Computed values

With DFT-r2SCAN, we obtain for Ni3RuSi4 in #6 a magnetic moment of 0.00 μB/formula unit. Calculations on LiZn2BO4 in #31 with DFT-r2SCAN yield a magnetic moment of 0.00 μB/formula unit. With DFT-r2SCAN, we obtain for thortveitite-type cadmium diarsenate a magnetic moment of 0.00 μB/formula unit. Calculations on Ru6PdPt6Au8 in #12 with DFT-r2SCAN yield a magnetic moment of 0.00 μB/formula unit. Calculations on CsLiZn2Al2Te6 in C2221 with HSE06+D3 yield a magnetic moment of 0.00 μB/formula unit. With DFT-PBEsol, we obtain for SrPt2Si2 in #139 a magnetic moment of 0.00 μB/formula unit. With MS2, we obtain for manganese monoselenide in #194 (remark: not the ground state) a magnetic moment of 4.95 μB/formula unit. Calculations on Mo2V2STe7 in #156 with r²SCAN+D3(BJ) (remark: another spin order may be lower) yield a magnetic moment of 2.02 μB/formula unit. Calculations on Rb2Cd2PuTe4 in #12 with r²SCAN+rVV10 yield a magnetic moment of 0.00 μB/formula unit. Calculations on Be5Se3F10 in R-3 with DFT-HSE06 yield a magnetic moment of 0.00 μB/formula unit. Calculations on WBO4 in #38 with r²SCAN+U yield a magnetic moment of 0.00 μB/formula unit. With DFT (LDA), we obtain for Ti6Pd16Al7 in #225 a magnetic moment of 0.00 μB/formula unit.